With r2SCAN, we obtain for orthorhombic La-Ni-Au-Al compound LaNiAuAl5 [Imm2, no. 44] a unit cell volume (Z = 2) of 290.6 Å³ and a volume per atom of 18.16 Å³.
With PBEsol, we obtain for tetragonal Li2CdGeSe4 [I-42m, no. 121] a unit cell volume of 343.9 Å³ and a number of atoms in the cell of 16.
With r2SCAN, we obtain for trigonal SrZn2F6 (strontium zinc fluoride) [P-31m, no. 162] a unit cell volume of 127.3 Å³, a number of atoms in the cell of 9 and a volume per atom of 14.14 Å³.
With PBE, we obtain for orthorhombic Ta2S5 (tantalum sulfide) [Pmmn, no. 59] (remark: doubtful: it relaxed to a cell whose proportions differ from the given one's by over 8%) a conventional cell volume (Z = 2) of 421.0 Å³.
Calculations on orthorhombic Ni-Cu-Sn compound Ni2Cu7Sn3 [Imm2, no. 44] with HSE06 yield a volume of the conventional unit cell (Z = 2) of 333.9 Å³.
With HSE06, we obtain for rhombohedral ScAl(BO3)2 [R-3, no. 148] a conventional cell volume (hexagonal axes, Z = 3) of 267.3 Å³ and a volume per atom of 8.910 Å³.
Calculations on monoclinic YAlSc8Ga2N12 [C2/m, no. 12] with r2SCAN yield a unit cell volume of 534.0 Å³ and a number of atoms in the cell of 48.
With SevenNet-0 (machine-learned potential), we obtain for Sr3Ga2O6 [I4/mmm] a conventional cell volume (Z = 2) of 310.3 Å³.
Calculations on tetragonal LaIrGe (lanthanum iridium germanide) [I41md, no. 109] with r²SCAN+SOC yield a cell volume V of 272.2 Å³ and a number of atoms in the cell of 12.
With PBEsol, we obtain for rhombohedral Lu4C2TeSe [R3m, no. 160] a unit cell volume (hexagonal axes, 48 atoms) of 1170 Å³ and a volume per atom of 24.38 Å³.
With LDA, we obtain for tetragonal ZnSnO2 (zinc tin oxide) [P4mm, no. 99] a unit cell volume (Z = 1) of 63.09 Å³.
With HSE06, we obtain for tetragonal SrCa2NAs [P4/mmm, no. 123] a cell volume (5 atoms) of 115.6 Å³.
Calculations on cubic AuCuSb (gold copper antimonide) [F-43m, no. 216] with LDA yield a cell volume V (12 atoms) of 238.6 Å³.
Calculations on orthorhombic Ta-W-Ni-Cu compound TaWNiCu [Pmmm, no. 47] with PBEsol yield a unit cell volume (Z = 1) of 54.70 Å³.
Calculations on ZrNiSn half-Heusler with PBEsol yield a unit-cell volume of 223.7 Å³, a number of formula units Z of 4 and a volume per atom of 18.64 Å³.
With r²SCAN+rVV10, we obtain for trigonal LaAl2Ge2 (lanthanum aluminum germanide) [P-3m1, no. 164] a conventional cell volume of 111.4 Å³ and a number of atoms in the cell of 5.
Calculations on cubic TiC with revPBE yield a volume of the unit cell of 82.48 Å³, a number of atoms in the cell of 8 and a volume per atom of 10.31 Å³.
With HISS, we obtain for RbKMoCl4Br2 [C2] a cell volume of 545.0 Å³ and a number of formula units Z of 2.
With PBEsol+D3, we obtain for tetragonal SiO2 [I41/amd, no. 141] a conventional cell volume of 103.2 Å³ and a number of formula units Z of 4.
With r2SCAN, we obtain for rhombohedral Sc-Pt-Ga compound Sc4Pt3Ga [R-3m, no. 166] a conventional cell volume (hexagonal axes, Z = 3) of 432.2 Å³ and a volume per atom of 18.01 Å³.
Calculations on IrSn3As3 [Cm] with r²SCAN+rVV10 yield a volume of the conventional unit cell of 326.6 Å³ and a number of formula units Z of 2.
With r2SCAN, we obtain for La2SnO [P4/nmm] a cell volume of 213.3 Å³, a number of formula units Z of 2 and a volume per atom of 26.66 Å³.
With PBEsol, we obtain for cubic MgHfF6 (magnesium hafnium fluoride) [Fm-3m, no. 225] a conventional cell volume (Z = 4) of 504.5 Å³.
Calculations on rhombohedral Sn2Pb9Si5 (tin lead silicide) [R3m, no. 160] with r2SCAN yield a unit cell volume (hexagonal axes) of 1370 Å³, a number of formula units Z of 3 and a volume per atom of 28.54 Å³.
Calculations on monoclinic CaV2O6 (calcium vanadium oxide) [C2/m, no. 12] with PBE (remark: it relaxed far from the starting structure) yield a unit-cell volume (Z = 2) of 282.2 Å³.
Calculations on WNi2Pt2 [C2/m] with r2SCAN yield a unit cell volume of 134.0 Å³ and a number of formula units Z of 2.
Calculations on fluorite-type CoSi2 with r2SCAN yield a volume of the conventional unit cell (12 atoms) of 150.0 Å³.
With PBEsol, we obtain for tetragonal AlAsO4 [I-4, no. 82] a volume of the conventional unit cell of 198.5 Å³ and a number of atoms in the cell of 12.
With r2SCAN, we obtain for trigonal Ba3In2MoO9 (barium indium molybdenum oxide) [P-3m1, no. 164] a conventional cell volume (15 atoms) of 216.3 Å³ and a volume per atom of 14.42 Å³.
With rev-vdW-DF2, we obtain for YCl [P63mc] a unit cell volume (4 atoms) of 102.4 Å³.
With PBE, we obtain for trigonal Ag-Cu-Al compound AgCuAl2 [P-3m1, no. 164] a volume of the conventional unit cell (4 atoms) of 70.42 Å³ and a volume per atom of 17.61 Å³.
With r²SCAN+D4, we obtain for tetragonal Th-Pt compound ThPt2 [I4/mmm, no. 139] a cell volume V of 250.4 Å³, a number of formula units Z of 4 and a volume per atom of 20.87 Å³.